- Mg2CuScS4 in Pmm2: DFT-r2SCAN cell volume V (8 atoms) 175.1 Å³, volume per atom 21.89 Å³
- orthorhombic Sc2ZrS4 in Cmmm, #65: r2SCAN-L cell volume V (Z = 2) 275.9 Å³